First-principles data

We ran r²SCAN on a neutral Ag vacancy in monoclinic Ag3P11 (Cm) (Wyckoff position 2a at (0.29, 0, 0.03), Ag-rich limit) and found that its formation energy without structural relaxation is 0.89 eV.
We ran r²SCAN on triclinic YbPd(CO3)2 (P-1) and found that its mean Bader basin volume V_Bader of Yb is 13.4 Å³, its mean Bader basin volume V_Bader of Pd is 18.8 Å³, its mean Bader basin volume V_Bader of C is 3.1 Å³ and its mean Bader basin volume V_Bader of O is 13.7 Å³.